Simulation summary

formula; symmetry; method; net magnetic moment [μB per atom]
HfSn₂O₆ (hafnium tin oxide); Pnnm; r2SCAN meta-GGA; 0.0